Computed values

Task: estimate the first-order quasi-harmonic phonons in HSE06 (with r2SCAN's k-mesh correction) result for SiPN3 [Pna21].
Answer: volume at 300 K with vibrations by HSE06 11.33 Å³ per atom and share of the positive part of the expansion at 300 K that modes with a negative Grüneisen parameter cancel, by HSE06 45 %